formula & symmetry & method & net magnetic moment [μB per atom] \\
\hline
Hf$_2$N$_2$Po & No. 164 & r2SCAN+rVV10 & 0.00 \\
AgSrSb & No. 194 & r²SCAN & 0.00 \\
KBiTi2O6 & Pmm2 & r²SCAN & 0.00 \\
PbSr$_3$O$_4$ & No. 42 & r²SCAN & 0.00 \\
ZnScSi & No. 194 & GGA-PBE & 0.00 \\
CsInSe2 & I-42d & r2SCANh & 0.00 \\
PtLaAs & No. 109 & r2SCAN+rVV10 & 0.00 \\
Mn2(PO4)F & C2/c & r2SCAN+rVV10 & 0.00 \\
SrPtZn2 & R-3m & r²SCAN & 0.00 \\
InIr$_5$Sc$_4$ & No. 83 & GGA-PBE & 0.00 \\
SrHfN2 & P4/nmm & r²SCAN & 0.00 \\
Nb3Ru5B2 & P4/mbm & GGA-PBE & 0.00 \\
defect chalcopyrite Al$_2$CdS$_4$ & No. 82 & HSE & 0.00 \\
PtIrNaP$_2$ & No. 152 & GGA-PBE & 0.00 \\
LiHfRh2 & Fm-3m & r²SCAN & 0.00 \\
Fe$_2$MgP$_2$ & No. 139 & r²SCAN & 0.00 \\
MgYb$_2$I$_6$ & No. 162 & r2SCAN+rVV10 & 0.00 \\
BaLaCu2Sb2 & P-6m2 & r²SCAN & 0.00 \\
Y2BiThO4 & P4/mmm & r²SCAN & 0.00 \\
delafossite CoCuO$_2$ & - & r2SCAN+U & 0.00 \\
IrTc & No. 51 & r²SCAN & 0.00 \\
Gd$_2$SiS & No. 166 & GGA-PBE & 0.00 \\
MoSr$_2$O$_5$ & No. 12 & GGA-PBE & 0.00 \\
Ca$_3$Na$_2$I$_8$ & No. 166 & r²SCAN & 0.00 \\